* TiCrBa2Se6 [P-3m1]: r2SCAN+rVV10 occupation n_5p per Ba atom 6.0, normalized first moment of the occupied Ba 5p projected density of states about EF -12.98 eV, occupation n_3d per Cr atom 4.8, normalized first moment of the occupied Cr 3d projected density of states about EF -2.06 eV, occupation n_3d per Ti atom 2.7, normalized first moment of the occupied Ti 3d projected density of states about EF -2.59 eV
* Ga4Cu3Ca2Si [P-4m2]: r2SCAN meta-GGA occupation n_3p per Si atom 3.0, normalized first moment of the occupied Si 3p projected density of states about EF -3.92 eV
* VSn2F6 [C2/c]: r2SCAN+U occupation n_2p per F atom 5.6, F 2p-band center vs. VBM (occupied states) -6.00 eV
* TaCr2S6 [C2/m]: r2SCAN+rVV10 occupation n_3d per Cr atom 4.8, normalized first moment of the occupied Cr 3d projected density of states about EF -2.15 eV, occupation n_5d per Ta atom 3.6, occupation n_3p per S atom 4.5, normalized first moment of the occupied S 3p projected density of states about EF -2.92 eV
* Nb4CrS8 [P63/mmc]: r2SCAN meta-GGA occupation n_3d per Cr atom 4.8, normalized first moment of the occupied Cr 3d projected density of states about EF -2.99 eV, occupation n_4d per Nb atom 4.1, occupation n_3p per S atom 4.4, normalized first moment of the occupied S 3p projected density of states about EF -3.84 eV
* samarium oxide (Sm2O3) [P-3m1]: r2SCAN meta-GGA occupation n_5d per Sm atom 1.3, Sm 5d-band center vs. VBM (occupied states) -2.17 eV, occupation n_2p per O atom 4.9, O 2p-band center vs. VBM (occupied states) -1.51 eV
* C4H5ClN2O4 [P21/c]: r2SCAN+rVV10 occupation n_2p per N atom 3.3, N 2p-band center vs. VBM (occupied states) -5.26 eV, occupation n_3p per Cl atom 1.4, Cl 3p-band center vs. VBM (occupied states) -7.00 eV
* Pu4CdO12 [C2/m]: r2SCAN+U occupation n_2p per O atom 4.5, O 2p-band center vs. VBM (occupied states) -3.26 eV
* In2ZnMg2 [Amm2]: r2SCAN meta-GGA occupation n_3d per Zn atom 10, normalized first moment of the occupied Zn 3d projected density of states about EF -7.70 eV, occupation n_5s per In atom 1.5, normalized first moment of the occupied In 5s projected density of states about EF -5.57 eV, occupation n_5p per In atom 2.9, normalized first moment of the occupied In 5p projected density of states about EF -3.13 eV
* Ga2Nd4O9 [P21/c]: r2SCAN meta-GGA occupation n_5d per Nd atom 1.2, Nd 5d-band center vs. VBM (occupied states) -1.89 eV, occupation n_4s per Ga atom 0.5, Ga 4s-band center vs. VBM (occupied states) -5.27 eV, occupation n_4p per Ga atom 0.8, Ga 4p-band center vs. VBM (occupied states) -2.72 eV
* SnGa5Ti4 [P4/m]: r2SCAN meta-GGA occupation n_3d per Ti atom 3.0, normalized first moment of the occupied Ti 3d projected density of states about EF -1.59 eV, occupation n_4s per Ga atom 1.1, normalized first moment of the occupied Ga 4s projected density of states about EF -6.71 eV, occupation n_4p per Ga atom 2.2, normalized first moment of the occupied Ga 4p projected density of states about EF -3.67 eV
* AgBaF4 [I4/mcm]: r2SCAN meta-GGA occupation n_4d per Ag atom 9.3, Ag 4d-band center vs. VBM (occupied states) -2.52 eV, occupation n_5p per Ba atom 5.9, Ba 5p-band center vs. VBM (occupied states) -9.76 eV, occupation n_2p per F atom 5.7, F 2p-band center vs. VBM (occupied states) -2.81 eV
* K2UO2(C2O4)(SO4)·3H2O [P-1]: r2SCAN+U occupation n_3p per K atom 6.0, K 3p-band center vs. VBM (occupied states) -10.77 eV, occupation n_6d per U atom 1.7, U 6d-band center vs. VBM (occupied states) -4.09 eV, occupation n_5f per U atom 2.6, U 5f-band center vs. VBM (occupied states) -2.29 eV
* InAu5 [Cmmm]: r2SCAN meta-GGA occupation n_5d per Au atom 9.7, normalized first moment of the occupied Au 5d projected density of states about EF -4.57 eV, occupation n_5s per In atom 1.4, normalized first moment of the occupied In 5s projected density of states about EF -6.23 eV, occupation n_5p per In atom 2.4, normalized first moment of the occupied In 5p projected density of states about EF -4.43 eV
* GaPt2Ca8 [C2/m]: r2SCAN meta-GGA occupation n_5d per Pt atom 9.5, normalized first moment of the occupied Pt 5d projected density of states about EF -3.12 eV, occupation n_4s per Ga atom 1.7, normalized first moment of the occupied Ga 4s projected density of states about EF -5.58 eV, occupation n_4p per Ga atom 3.6, normalized first moment of the occupied Ga 4p projected density of states about EF -1.06 eV
* Co2NbMg [P4/mmm]: r2SCAN meta-GGA occupation n_4d per Nb atom 4.5, normalized first moment of the occupied Nb 4d projected density of states about EF -2.90 eV, occupation n_3d per Co atom 7.9, normalized first moment of the occupied Co 3d projected density of states about EF -2.22 eV